[HSE12] SnMgSi2O6, two-dimensional (2D) nanosheet, two monolayers in the same orientation, tin above magnesium: theoretical band gap E_g = 2.6 eV
[DFT-r2SCAN] Ga5ZnNi6 (No. 65): interband imaginary permittivity ε″ at 3 eV = 7.5, interband imaginary permittivity ε″ at 5 eV = 7.2
[r²SCAN+SOC] BiCuO2 (P21/m), electrons (remark: The undoped crystal's own electrons and holes change the coefficient by 10 μV/K or more up to 10¹⁸ per cm³ at 900 K, and the second set's often at heavier doping and lower temperature too. Those values hang on the gap, and on giving electrons and holes the same relaxation time. r2SCAN usually makes a gap too narrow. HSE06 gives these bands a gap of 1.75 eV): largest ratio of power factor to scattering time at 300 K with a thermopower of at least 100 μV/K in magnitude = 2.9 ×10¹⁰ W/(m K² s), largest ratio of power factor to scattering time at 600 K with a thermopower of at least 100 μV/K in magnitude = 8.2 ×10¹⁰ W/(m K² s), largest ratio of power factor to scattering time at 900 K with a thermopower of at least 100 μV/K in magnitude = 25 ×10¹⁰ W/(m K² s)
[HISS] ErZrCo2 (Fm-3m), +3% biaxial strain in the (110) plane, other dimensions held: magnetic moment per atom = 1.1 μB per atom
[DFT-r2SCAN] AgY4Se3 (No. 65): ratio of absorption cross-section to particle volume for a small sphere suspended in water at wavelengths of 400 to 700 nm = 30 μm²/μm³, ratio of absorption cross-section to particle volume for a small sphere suspended in water at wavelengths of 700 to 1350 nm = 9.8 μm²/μm³
[DFT-r2SCAN] Ga4Ti2La (No. 139): logarithmic volume derivative of the magnetic moment = 0.76, bulk modulus B = 90.5 GPa
[DFT-PBEsol] InK2I5 (No. 5): bulk modulus = 7 GPa
[r²SCAN+rVV10] Cmc21 Si2N2O(100) on R-3m MgB9N(0001): shortest distance across the interface = 1.49 Å
[optB86b-vdW] Au2Hf3 (No. 139): enthalpy of formation = -0.4 eV atom⁻¹
[DFT-r2SCAN] PdMnSrGe2 (No. 119): logarithmic volume derivative of the magnetic moment = 0.43, bulk modulus B = 77.8 GPa
[DFT-r2SCAN] Ga3SbN2 (No. 36): volume = 16 Å3/atom
[r²SCAN+rVV10] C14H10F6N2 (P-1): energy separation between the two highest valence bands = 0.00 eV